DFT results

We ran r2SCAN with HSE06 band edges on Si on P's site in KSi2P3 (C2/c) (site 8f at 0.13 0.19 0.32) and found that its zero phonon line (hole capture at charge -1) is 1.03 eV, its relaxation energy (hole capture at charge -1) is 0.38 eV, its mean phonon energy (hole capture at charge -1) is 31 meV, its lower bound on the Huang Rhys factor (hole capture at charge -1) is 12.4, its classical barrier to nonradiative capture (hole capture at charge -1) is 0.27 eV and its emission peak if radiative (hole capture at charge -1) is 0.65 eV.
When Y5In2As (I4/mcm) is calculated with DFT-r2SCAN, the nearest neighbours (Y–In) is 3.04 Å and the nearest neighbours (Y–As) is 3.12 Å.
We ran DFT-r2SCAN on rhombohedral Ba3ScRhO6 (R-3c, no. 167) (at T = 600 K) and found that its median free path (heat carriers) is 13 nm, its median speed (heat carriers) is 2.7 km/s and its median lifetime (heat carriers) is 4.8 ps.
When TeO2F2 (P4/mmm) is calculated with HSE06+D3(BJ), the computed smallest direct gap is 3.692 eV.
We ran r2SCAN+U on NiPtO4 (I41md) and found that its states at Fermi level with spin-orbit coupling is 0.41 per eV per atom.
When orthorhombic In2AlBAs4 (Amm2, no. 38) (+2.25% isotropic strain within the (001) plane) is calculated with MACE-MPA-0+D3(BJ) (machine-learned potential), the lowest optical phonon at the zone centre (negative if imaginary) is 51.97 cm⁻¹.
We ran DFT-r2SCAN on monoclinic La2HfO5 (C2/c, no. 15) and found that its formation energy is -3.75 eV per atom.
We ran DFT-r2SCAN on tetragonal GdBi2O4I (P4/mmm, no. 123) and found that its formation energy is -2.06 eV per atom.
When Sc3Cu2Zn7 (R-3m) is calculated with DFT-r2SCAN, the reflectance (450 nm) is 40 %, the reflectance (550 nm) is 43 %, the reflectance (633 nm) is 61 % and the reflectance (650 nm) is 63 %.
When cubic spinel CdIn2O4 (at T = 600 K) is calculated with DFT-r2SCAN, the cubic forces at classical thermal displacements percent of harmonic is 25, the four phonon percent of heat carrying phonons scattering is 10 and the tunnelling percent of conductivity is 7.
We ran DFT-r2SCAN on the (100) surface of KBa2Bi2O7 (I4/mmm) and found that its work function is 3.62 eV.
We ran DFT-r2SCAN on TiOsGe (Ima2) and found that its computed band gap is 0.00 eV.
When orthorhombic RbHg2GaTe4 (I222, no. 23) is calculated with MGGAC, the hole mass (harmonic mean over directions) is 1.097 m_e.
We ran DFT-HSE06 on cubic CdSc2S4 (Fd-3m, no. 227) (r2SCAN-optimized structure) and found that its computed band gap is 1.97 eV. In the lab, it shows a band gap of 2.3 eV (spinel).
When hexagonal NiS is calculated with DFT-PBEsol, the bulk modulus is 160 GPa. In the lab, it shows a bulk modulus of 156 GPa (NiAs type, diamond-anvil powder XRD).
When rhombohedral La4MgZn2 (R-3m, no. 166) is calculated with DFT-r2SCAN, the mean Bader charge (La) is 0.80 e, the mean Bader charge (Mg) is 0.27 e and the mean Bader charge (Zn) is -1.74 e.
When a (10-10) slab of trigonal La6RhCo2 (P-31m, no. 162) (t_film = 12.1 Å) is calculated with rMS-RPBEl (remark: doubtful: it includes the strain energy of another functional's geometry), the surface energy is 0.88 J/m².
We ran r2SCAN+rVV10 on orthorhombic Ba2GeSbSe5 (Cmc21, no. 36) and found that its states at the Fermi level per eV per atom of its element (Ba 5d) is 0.022, its states at the Fermi level per eV per atom of its element (Ge 4s) is 0.098, its states at the Fermi level per eV per atom of its element (Ge 4p) is 0.058, its states at the Fermi level per eV per atom of its element (Sb 5s) is 0.005, its states at the Fermi level per eV per atom of its element (Sb 5p) is 0.15 and its states at the Fermi level per eV per atom of its element (Se 4p) is 0.051.
We ran r2SCAN+rVV10 on trigonal Zr3Mo4Se14 (P312, no. 149) and found that its density is 5.85 g/cm³, its energy above competing phases is 15 meV/atom and its cohesive energy is 4.89 eV/atom.
When TaCu2Zn (P4/mmm) is calculated with DFT-r2SCAN, the mean Bader charge (Ta) is 0.78 e, the mean Bader charge (Cu) is -0.46 e and the mean Bader charge (Zn) is 0.14 e.
When W2GaSi3 (P4mm) is calculated with DFT-r2SCAN, the states at Fermi level with spin-orbit coupling is 0.30 per eV per atom.
When hexagonal Ba5Ga5Sn (P-6m2, no. 187) is calculated with DFT-r2SCAN, the nearest neighbours (Ga–Ga) is 2.65 Å, the nearest neighbours (Ba–Ga) is 3.50 Å and the nearest neighbours (Ba–Sn) is 3.50 Å.
When trigonal Zr4S3Se2Te3 (P3m1, no. 156) is calculated with r2SCAN+rVV10, the density of states within about 0.4 eV of the Fermi level is 0.395 states/eV per atom.
We ran DFT-r2SCAN on C11H9Cl2NO6 (P-1) and found that its r2SCAN gap without the coupling is 1.55 eV.